Calculated properties

According to rev-vdW-DF2, Ge1 Sb4 Se4 in P-3m1 has a cell volume V (9 atoms) of 244.2 Å³ and a volume per atom of 27.13 Å³. According to r²SCAN, Ir1 Si3 U1 in I4mm has a cell volume V (10 atoms) of 171.5 Å³. According to PBE, Al3 Co1 Ru2 in P-3m1 has a cell volume V (6 atoms) of 77.80 Å³ and a volume per atom of 12.97 Å³. At the PBEsol level, α-Fe shows a cell volume V of 21.68 Å³ and a number of atoms in the cell of 2. According to r²SCAN, Ni2 Rh1 Zr2 in P4/mbm has a cell volume V of 155.6 Å³, a number of atoms in the cell of 10 and a volume per atom of 15.56 Å³. According to LDA, Sc2 Se3 Te1 in P1 has a cell volume V of 288.6 Å³, a number of atoms in the cell of 12 and a volume per atom of 24.05 Å³. At the PBEsol level, rock-salt SnTe shows a cell volume V of 247.1 Å³ and a number of formula units Z of 4. At the HSE06 level, As1 In4 Sb3 in I-42m shows a cell volume V of 531.6 Å³ and a number of formula units Z of 2. At the r2SCAN+rVV10 level, C14H8ClCuN4 in P2/c shows a cell volume V of 562.2 Å³, a number of atoms in the cell of 56 and a volume per atom of 10.04 Å³. According to PET-OMat-S (machine-learned potential), Ag3 Sn1 in Fm-3m has a cell volume V (16 atoms) of 314.9 Å³. At the r²SCAN level, Ba2 Ge1 Si3 Zn4 in P-4m2 shows a cell volume V of 208.0 Å³ and a number of atoms in the cell of 10. According to EAM (force field), Ti2 W1 in P2_1/m has a cell volume V of 103.0 Å³ and a number of atoms in the cell of 6. According to MACE-MPA-0 (machine-learned potential), Al1 Ga1 In1 P3 in Imm2 has a cell volume V (12 atoms) of 271.8 Å³ and a volume per atom of 22.65 Å³. At the r²SCAN level, Cu1 P2 Y1 in P4/nmm shows a cell volume V of 135.0 Å³, a number of atoms in the cell of 8 and a volume per atom of 16.87 Å³. According to MACE-MPA-0 (machine-learned potential), Cu3 Sn1 in P6_3/mmc has a cell volume V (8 atoms) of 116.0 Å³. According to PBEsol, Co2 Ge1 Ni2 Si3 in Pm has a cell volume V (8 atoms) of 95.36 Å³. At the vdW-DF-cx level, PbGe2Si5 in P3m1 shows a cell volume V (8 atoms) of 183.9 Å³. According to r²SCAN, W6Fe7 mu phase has a cell volume V (hexagonal axes, Z = 3) of 516.4 Å³. At the EAM (force field) level, Al1 Ti4 in Imma shows a cell volume V (Z = 4) of 345.3 Å³. At the PET-MAD-S 1.6 (machine-learned potential) level, Ge1 Pd2 in P4/nmm shows a cell volume V (Z = 2) of 92.74 Å³. At the r²SCAN level, Cr8 Ga1 Ta3 in P3m1 shows a cell volume V (Z = 1) of 160.4 Å³. At the PBEsol level, Fr8HfZrTe8 in Amm2 shows a cell volume V (36 atoms) of 1842 Å³. At the PBEsol level, wurtzite GaN in P63mc shows a cell volume V (4 atoms) of 45.52 Å³. According to r²SCAN, TlSrF3 in P21/m has a cell volume V of 208.4 Å³ and a number of formula units Z of 2.